Task: estimate the HSE06 result for Ga5P3Sb2 (R3m) (+1.6% uniaxial strain along [11-20]).
Answer: computed electronic band gap 0.31 eV